Simulation summary

PET-MAD-S 1.6 (machine-learned potential) gives hexagonal ScPd2Sn in P6_3/mmc a volume of the conventional unit cell (8 atoms) of 148.4 Å³.
r2SCAN predicts that monoclinic RuBi2O6 in C2/m has a volume of the conventional unit cell (Z = 4) of 474.8 Å³ and a volume per atom of 13.19 Å³.
r2SCAN gives tetragonal Y2RhNi in P4/mmm a unit cell volume (Z = 1) of 78.24 Å³.
LDA gives Ca2HgH6 in I4/mmm a cell volume of 188.4 Å³ and a number of formula units Z of 2.
r2SCAN0 predicts that B4C in Cm has a cell volume of 213.9 Å³, a number of formula units Z of 6 and a volume per atom of 7.130 Å³.
PBE predicts that InTaO4 in Cmmm has a volume of the conventional unit cell of 153.2 Å³, a number of atoms in the cell of 12 and a volume per atom of 12.76 Å³.
r2SCAN gives cubic Ca2NH in Fd-3m a cell volume V of 1018 Å³, a number of formula units Z of 16 and a volume per atom of 15.91 Å³.
MACE-MPA-0 (machine-learned potential) gives CeRuSbO in P4/nmm a unit-cell volume of 150.0 Å³ and a number of atoms in the cell of 8.
rigid-ion Morse (force field) predicts that CaIrO3-type MgSiO3 has a cell volume V of 173.9 Å³ and a number of formula units Z of 4.
r2SCAN+U gives MnNb2O6 in Pbcn a unit cell volume of 424.8 Å³ and a number of atoms in the cell of 36.
PBE predicts that Cs2RbGdI6 in P31c has a unit cell volume (Z = 2) of 1210 Å³.
r2SCAN gives TiCuAl4 in Cmmm a unit-cell volume of 216.2 Å³ and a number of atoms in the cell of 12.